Computed values

Calculations on a (110)-oriented surface of Ca2Ir3Al9 (space group Cmcm) (Al termination above CaIr2Al5) with r²SCAN yield a perpendicular relaxation of the outermost aluminum atoms away from the slab's central plane of -0.14 Å.